We ran HSE06 on the (Vac<sub>O</sub> + Mg<sub>Hf</sub>) complex in o-HfO<sub>2</sub> (#29) and found that its E<sub>bind</sub> (energy cost of separating the pair) for Mg<sub>Hf</sub>[2−] + Vac<sub>O</sub>[2+] ⇌ (Mg<sub>Hf</sub>-Vac<sub>O</sub>)[0] is 1.59 eV, its E<sub>bind</sub> (energy cost of separating the pair) for Mg<sub>Hf</sub>[2−] + Vac<sub>O</sub>[+] ⇌ (Mg<sub>Hf</sub>-Vac<sub>O</sub>)[−] is 0.82 eV and its E<sub>bind</sub> (energy cost of separating the pair) for Mg<sub>Hf</sub>[2−] + Vac<sub>O</sub>[0] ⇌ (Mg<sub>Hf</sub>-Vac<sub>O</sub>)[2−] is 0.08 eV.
We ran r2SCAN on F on C's site next to N on C's site in 4H-SiC (P63mc) and found that its E<sub>bind</sub> (energy cost of separating the pair) for F<sub>C</sub>[+] + N<sub>C</sub>[+] ⇌ (F<sub>C</sub>-N<sub>C</sub>)[2+] is -0.26 eV and its E<sub>bind</sub> (energy cost of separating the pair) for F<sub>C</sub>[−] + N<sub>C</sub>[+] ⇌ (F<sub>C</sub>-N<sub>C</sub>)[0] is 1.15 eV.